Formula  Symmetry  System  Functional  Remark  Result
TaV(PO4)3  R3c  -  r2SCAN+U  -  electron density-of-states effective mass 6.5 mₑ; CB effective density of states at 300 K 4.2e+20 per cm³; separation between the lowest conduction band and the next one of the same spin 0.00 eV; absolute energy difference between the majority- and minority-spin conduction band edges 0.83 eV; hole effective mass 5.5 mₑ; valence-band density-of-states effective mass 2.8 mₑ
In2GaTiBr6  P-1  -  HSE06  -  theoretical direct band gap 2.20 eV
CuAsO<sub>4</sub>  C2/m  -  r2SCAN+rVV10  -  valence-band density-of-states effective mass 3.3 mₑ; effective DOS N<sub>v</sub> (T = 300 K) 1.5e+20 per cm³; VB1–VB2 splitting 1.01 eV
Ca3Rh2Ge4  C2/m  -  r²SCAN  -  average net Bader charge per Ca atom 1.38 e; average net Bader charge per Rh atom -0.88 e; average net Bader charge per Ge atom -0.59 e
In<sub>2</sub>AuNi<sub>2</sub>  P3m1  -  r²SCAN  -  theoretical band-gap energy 0.00 eV
Ga3B5N5P3  P3m1  -  MACE-MPA-0 (machine-learned potential)  doubtful: it includes the strain energy of another functional's geometry  ΔE<sub>f</sub> 0.03 eV/atom
NaTl-type InNa  -  -  r²SCAN  -  bulk modulus K 28 GPa
Lu<sub>2</sub>SiGeS<sub>2</sub>  P-4m2  -  r2SCAN+SOC  -  atomic volume 19.2 Å³/atom
VCr<sub>2</sub>Na<sub>2</sub>Se<sub>6</sub>  C2/m  -  r²SCAN  -  magnetic moment per atom 0.64 μB per atom
211 MAX phase AlNb<sub>2</sub>C  -  -  r²SCAN  -  partial DOS of Nb 4d states at E<sub>F</sub> per eV and Nb atom 0.68; partial DOS of Al 3p states at E<sub>F</sub> per eV and Al atom 0.094; partial DOS of C 2p states at E<sub>F</sub> per eV and C atom 0.063
cubic ZIS  Fd-3m  interstitial In (In<sub>i</sub>), growth conditions giving the lowest defect formation energy  r2SCAN with HSE06 band edges  further charges may be stable  defect formation energy at mid-gap 1.15 eV
TaNb5Fe2  I4/mmm  -  r²SCAN  -  DOS within ~0.2 eV of E<sub>F</sub> 0.833 states/eV per atom; spin polarization near the Fermi level 18.16 %; Hill shear modulus 56.23 GPa; isotropic Young's modulus in the Voigt–Reuss–Hill (VRH) scheme 152.2 GPa; stiffness matrix element C11 239.5 GPa; stiffness matrix element C12 148.2 GPa